Calculated properties

crystal & symmetry & method & direct optical absorption onset E_onset at 1 μm⁻¹ [eV] & calculated excess of the optical onset over the energy gap [eV] & direct optical absorption onset E_onset at 10 μm⁻¹ [eV] & direct absorption coefficient at 589 nm [per μm] & ideal PCE at 0.5 μm absorber thickness (direct transitions only) [%] \\
\hline
Tl3BeCl5 & No. 140 & r²SCAN+rVV10 shifted to the HSE06 gap & 4.65 & 0.20 & 5.05 & 0.00 & 0.0 \\
Aurivillius-phase CaBi4Ti4O15 & No. 36 & r²SCAN shifted to the HSE06 gap & 4.19 & 0.24 & 4.45 & 0.00 & 0.0 \\
LiAl(PO4)(OH) & No. 2 & r²SCAN shifted to the HSE06 gap & 8.82 & 0.88 & 9.47 & 0.00 & 0.0 \\
Li2CO3 & No. 193 & r²SCAN shifted to the HSE06 gap & 7.36 & 1.58 & 7.58 & 0.00 & 0.0 \\